SnGe5 (space group Cm), P = 1.5 GPa by DFT-r2SCAN (remark: doubtful: the cell may not be fully relaxed) -> relative volume change -2.387 %
GaBi (space group I4/m), at 1 GPa by DFT-r2SCAN -> relative volume change -2.045 %
Ga7AlTeSe7 (space group P3m1), P = 2 GPa by HSE06+D3 -> relative volume change -6.791 %
In3GaPSb3 (space group R3m), P = 2 GPa by DFT-r2SCAN -> relative volume change -3.620 %